Computed values

Rb3Ge2Cl7 [No. 139] by HSE06 => calculated E_g^dir 1.72 eV, calculated E_gap with SO coupling 1.65 eV
SrRuZn2Ga [P4/mmm] by r2SCAN => resistivity–mean free path product along the worst axis 25.6 ×10⁻¹⁶ Ω m²
AuAsO4 [C2/c], at 300 K by r2SCAN => heat-carrier mean free path (median) 41 nm, median group velocity v_g of the heat carriers 2.3 km s⁻¹, median τ_ph (heat carriers) 18 ps
P63/mmc MoSe2(0001) on Fm-3m HgF2(111) by r2SCAN+rVV10 => interfacial work of separation 0.43 J m-2, d_min (film–substrate) 2.90 Å, interfacial dipole -1.24 eV
PbSb2O6-type calcium metaantimonate, oxygen-site vacancy (V_O), optimal growth conditions for forming the defect by r2SCAN with HSE06 band edges => formation energy at the VBM for charge state +2 -2.96 eV, formation energy at the VBM for charge state +1 -0.63 eV, formation energy at the VBM for charge state 0 1.88 eV, formation energy at the VBM for charge state -1 6.36 eV, formation energy at the VBM for charge state -2 11.30 eV
BiCa2LiSe4 [No. 10] by r2SCAN+rVV10 => EFG tensor eigenvalue V_zz for Li 0.014 ×10²¹ V/m², electric field gradient asymmetry η at the lithium nucleus 0.37, Li quadrupolar coupling magnitude 0.014 MHz, highest nuclear quadrupole resonance frequency of lithium 0.007 MHz, EFG tensor eigenvalue V_zz for Bi -18.4 ×10²¹ V/m², electric field gradient asymmetry η at the bismuth nucleus 0.20
ScHf2N [No. 194] by PBEsol => electronic density of states near the Fermi level (within about 0.2 eV) 1.046 states/eV per atom
ferrous titanate [No. 9] by r2SCAN+U and HSE06 => elastic stiffness constant C11 329 GPa, elastic stiffness constant C12 139 GPa, elastic stiffness constant C13 128 GPa, elastic stiffness constant C22 305 GPa, elastic stiffness constant C23 114 GPa, elastic stiffness constant C33 248 GPa
P42/mnm ZnF2(110)/I-42d AgInTe2(001) heterojunction, lattice match 2 by r2SCAN+rVV10 with HSE06 band edges => VBM of ZnF2 relative to AgInTe2 -4.21 eV, CBM of ZnF2 relative to AgInTe2 1.15 eV
RuMg7Y3 [No. 194] by r2SCAN => lattice vibrational free energy at 50 K 29 meV per atom, lattice vibrational free energy at 100 K 25 meV per atom, lattice vibrational free energy at 200 K 6 meV per atom, lattice vibrational free energy at 298 K -24 meV per atom, lattice vibrational free energy at 600 K -161 meV per atom, lattice vibrational free energy at 1000 K -401 meV per atom
olivine-type lithium manganese arsenate by HSE06 => calculated band gap E_g 3.76 eV
Ti3Ir2Pt [P4/mmm] by r2SCAN => elastic stiffness constant C11 390 GPa, elastic stiffness constant C12 112 GPa, elastic stiffness constant C13 171 GPa, elastic stiffness constant C33 351 GPa, elastic stiffness constant C44 95.6 GPa, elastic stiffness constant C66 64.5 GPa
PrSbO4 [P21/c] by HSE06 with spin-orbit coupling where it matters, over all directions (remark: without spin-orbit coupling) => electron band mass 0.55 m_e
BaGeTeO6 [No. 188], neutral oxygen-site vacancy (V_O), O-rich conditions by r2SCAN => unrelaxed defect formation energy 4.17 eV, Δμ_tot 0.0 μ_B
AlAuFe2 [No. 139] by r2SCAN => Fe 3d PDOS at E_F (states/eV/Fe atom) 0.42, Au 5d PDOS at E_F (states/eV/Au atom) 0.062, Al 3p PDOS at E_F (states/eV/Al atom) 0.26
CaKCsBrI3 [No. 44], lattice fixed to that of CsRbCaBrI3 by r2SCAN => lowest zone-center optical phonon frequency (negative if imaginary) -39.55 cm⁻¹